Calculated properties

## orthorhombic HfZrSi$_2$O$_8$ in C222
DFT (r2SCAN) results
volume of the unit cell: 271.1 Å³
number of atoms in the cell: 24
volume per atom: 11.29 Å³

## trigonal Mg$_2$Zr$_3$ in P$\bar{3}$m1
r²SCAN+rVV10 results
unit cell volume: 115.3 Å³
number of formula units Z: 1

## cubic Mo$_3$W in Pm$\bar{3}$n
r²SCAN+SOC results
cell volume: 127.6 Å³
number of formula units Z: 2

## triclinic AuFeClBr$_3$ in P1
r²SCAN+D3(BJ) results
unit cell volume: 178.9 Å³
number of atoms in the cell: 6

## triclinic AuI$_2$Br in P$\bar{1}$
r²SCAN+rVV10 results
unit cell volume: 277.9 Å³
number of atoms in the cell: 8

## monoclinic Y$_4$S$_4$TeSe in C2/m
hybrid DFT (HSE06) results
volume of the unit cell (20 atoms): 578.2 Å³
volume per atom: 28.91 Å³

## triclinic CuTi$_{16}$V$_7$O$_{40}$ in P$\bar{1}$
r²SCAN+U results
volume of the unit cell (Z = 1): 683.5 Å³

## tetragonal TaPd$_6$Bi in P4/mmm
DFT (r2SCAN) results
cell volume: 130.6 Å³
number of atoms in the cell: 8